orthorhombic Fe4Bi2O9 (Pbam) by r2SCAN+U → unit-cell volume 410.4 Å³, number of atoms in the cell 30
tetragonal SnPt6Ge (P4/mmm) by DFT-r2SCAN → unit-cell volume 126.1 Å³, number of formula units Z 1
tetragonal AlRuTi2 (P4/mmm) by MACE-MPA-0 (machine-learned potential) → unit cell volume (4 atoms) 60.37 Å³, volume per atom 15.09 Å³
cubic Co (Fm-3m) by PET-OMat-S (machine-learned potential) → cell volume V (4 atoms) 43.55 Å³, volume per atom 10.89 Å³
tetragonal Cu8P (I4/mmm) by DFT-PBEsol → conventional cell volume (Z = 2) 205.4 Å³
rhombohedral HgCdS2 (R3m) by DFT (LDA) → unit cell volume (hexagonal axes, 12 atoms) 293.5 Å³
monoclinic Al4InSb5 (Cm) by MS-B86bl → cell volume V (20 atoms) 621.2 Å³
monoclinic ZrHfO (P2/m) by DFT-PBEsol → cell volume V 91.19 Å³, number of formula units Z 2, volume per atom 15.20 Å³
monoclinic GePSe3 (P21/c) by vdW-DF2 → unit cell volume 560.5 Å³, number of formula units Z 4
rhombohedral Ga2Cu2S3Se (R3m) by rVV10 → unit cell volume (hexagonal axes) 503.2 Å³, number of atoms in the cell 24
tetragonal PbMgO2 (P4mm) by r2SCAN+rVV10 → cell volume V 210.5 Å³, number of atoms in the cell 12
LiNb8O14 (Pbam) by DFT-r2SCAN → unit cell volume 559.8 Å³, number of formula units Z 2
orthorhombic Fe2MnTa3 (Cmmm) by DFT-r2SCAN → cell volume V 342.0 Å³, number of atoms in the cell 24
alpha-MnS by B3LYP → cell volume (8 atoms) 146.6 Å³
tetragonal Li2MgSiTe4 (I-42m) by DFT-PBEsol → cell volume V 473.1 Å³, number of atoms in the cell 16
Na3Th(CO3)4 (R32) by DFT-r2SCAN → unit cell volume (hexagonal axes) 740.4 Å³, number of formula units Z 3
tetragonal Al5Ta (P4/mmm) by WC → cell volume (6 atoms) 97.84 Å³
AcBr3 (P63/m) by r2SCAN+rVV10 → cell volume (Z = 2) 266.2 Å³
monoclinic GeSiN2O (Cm) by DFT-PBE → volume of the conventional unit cell (Z = 4) 264.1 Å³, volume per atom 13.20 Å³
cubic In4Sb3P (P-43m) by MACE-MPA-0 (machine-learned potential) → cell volume V 268.3 Å³, number of formula units Z 1
Cs2Co2PtSe4 (Fmmm) by r2SCAN+rVV10 → cell volume 964.8 Å³, number of atoms in the cell 36
rhombohedral PtNiF6 (R-3) by DFT-r2SCAN → cell volume (hexagonal axes) 285.4 Å³, number of atoms in the cell 24
rhombohedral Zr4KS8 (R-3m) by r2SCAN+rVV10 → volume of the conventional unit cell (hexagonal axes) 1060 Å³, number of atoms in the cell 39
orthorhombic CsScSe2O6 (Pnma) by B3LYP (remark: it relaxed far from the starting structure) → cell volume 748.0 Å³, number of atoms in the cell 40